DFT results

compound	space group	system	measured	theory	remark	result
C₂H₆N₄O₄PRb	No. 43	at 300 K	-	r2SCAN+rVV10	-	κ_ph with boundary scattering for 100 nm grains 0.99 W/(m·K); lattice thermal diffusivity (D_lat) 0.56 mm²/s; isochoric heat capacity per unit volume 1.89 MJ/(m³ K)
NbRh3 on 3C-SiC(110)	-	-	-	r2SCAN	-	interfacial energy 1.74 J/m²
Ba₃CrO₆	No. 36	n-type carriers	-	r2SCAN + spin-orbit coupling	The undoped crystal's own electrons and holes change the coefficient by 10 μV/K or more up to 10¹⁹ per cm³ at 600 K and up to 10²⁰ at 900 K, and the second set's often at heavier doping and lower temperature too. Those values, of which some even have their sign reversed, hang on the gap, and on giving electrons and holes the same relaxation time. r2SCAN usually makes a gap too narrow. HSE06 gives these bands a gap of 1.86 eV; The electrons are so heavy that they may hop rather than move in bands, which the calculation assumes	Seebeck coefficient α for a doping density of 1e+18/cm³ at 900 K 490 μV K⁻¹; Seebeck coefficient α for a doping density of 1e+19/cm³ at 900 K 391 μV K⁻¹; Seebeck coefficient α for a doping density of 1e+20/cm³ at 900 K -342 μV K⁻¹; Seebeck coefficient α for a doping density of 1e+21/cm³ at 900 K -234 μV K⁻¹
BaIrIn₂	No. 63	-	-	PBEsol + spin-orbit coupling	-	rms Fermi velocity √⟨v_F²⟩ 0.45 ×10⁶ m/s; ħω_ln 8.8 meV; ħω̄_2 11 meV; λ⟨ω²⟩ 49 meV²; phonon energy at which the cumulative electron-phonon coupling λ(ω) reaches half its total 8.9 meV; ħω_max 20 meV
orthorhombic ZnSiN₂	-	-	ZnSiN2 (Pna21): refractive index = 2.179 (film, at 676.4 nm, in the basal plane, TE min guided mode, assumed to be n_x), refractive index = 2.205 (film, at 676.4 nm, along c, TE max guided mode, assumed to be n_z)	r2SCAN shifted to the HSE06 gap	-	refractive index n_a at 589 nm 2.12; refractive index for 589 nm light polarised parallel to the b-axis 2.14; refractive index n_c at 589 nm 2.15
chalcopyrite CdSiAs₂	-	Cd vacancy (V_Cd)	-	r2SCAN with HSE06 band edges	further charges may be stable	number of unpaired electrons in the -1 charge state 1; number of unpaired electrons in the -2 charge state 0.00
Ca₃UZr₂N₆	No. 12	-	-	r2SCAN	-	NN U–N separation 2.28 Å; NN Zr–N separation 2.28 Å; NN Ca–N separation 2.51 Å
Cd₄MgSe₄Te	No. 44	-	-	r2SCAN	-	mass density 5.141 g/cm3; average nearest-neighbor distance ⟨d_NN⟩ 2.658 Å; lattice parameter a 4.386 Å; b lattice parameter 4.388 Å; unit cell dimension c 30.80 Å; average Cd-site bond length (4 nearest neighbors) 2.681 Å
Ga₄Sn	No. 166	-	-	r2SCAN+rVV10	-	modulus of rigidity (G) 14 GPa; E 40 GPa
Ba2Pd6BSb	R-3m	-	-	r2SCAN	-	unscreened Drude plasma energy 2.52 eV; minimum Drude plasma frequency over polarization directions 2.40 eV; position of the lowest plasmon resonance 11.11 eV; −ε′/ε″ (633 nm) 0.01; solar absorptance at zero transmittance 49 %; visible light transmittance of a 10 nm film 36 %
KNaSr₂Cl₆	No. 146	-0.8% biaxial strain in the (10-10) plane	-	mBJ	-	calculated band gap 8.1 eV
non-crystalline HfSiZrOxNy (Hf:Si:Zr = 77:15:8, O:N = 78:22)	-	-	-	r2SCAN+rVV10	a learned potential made the glass	harmonic phonon specific heat at 500 K 0.346 J/(g K); harmonic phonon specific heat at 600 K 0.359 J/(g K)
Ba₂CoZnN	No. 123	-	-	SevenNet-l3i5 (machine-learned potential)	-	compression modulus 43 GPa
Hf₆ZnAs₂	No. 189	-	-	r2SCAN	-	lightness in the CIE L*a*b* color space 78; CIELAB a* (+ red, − green) 0.00; b* 5; chroma C* 5
(101̄0) Ca₂Mg₆Y surface	No. 191	7.9 Å film	-	HSEsol	-	WF 3.4 eV
PdCo2Pt5Ni2	P2/m	+1% uniaxial strain along [100]	-	r2SCAN	-	lattice parameter a 4.657 Å; b lattice parameter 2.700 Å; unit cell dimension c 11.00 Å; mass density 15.93 g/cm3; average nearest-neighbor distance ⟨d_NN⟩ 2.629 Å; shortest center-to-vertex distance in the Ni coordination polyhedron 2.639 Å